Simulation summary

## KLi2BiCl6 in R-3
r2SCAN shifted to the HSE06 gap with spin–orbit coupling results
long-wavelength index of refraction: 1.81
high-frequency dielectric constant ε∞: 3.27
refractive index at 589 nm: 1.87
long-wavelength birefringence: 0.056
refractive-index anisotropy at 589 nm: 0.064
Abbe coefficient: 16

## MgHgCd2S4 in I-42m, holes
HSE06 with spin–orbit coupling results
maximum PF/τ at 300 K: 17 ×10¹⁰ W/(m K² s)
maximum PF/τ at 600 K: 46 ×10¹⁰ W/(m K² s)
maximum PF/τ at 900 K: 74 ×10¹⁰ W/(m K² s)